First-principles data

crystal & symmetry & functional & plasma frequency [eV] & rms Fermi velocity [×10⁵ m/s] & resistivity times mean free path [×10⁻¹⁶ Ω m²] & spin polarisation of current [%] \\
\hline
Cs$_4$OsH$_6$ & Im$\bar{3}$m & r2SCAN+rVV10 & 1.71 & 2.82 & 58.5 & -10 \\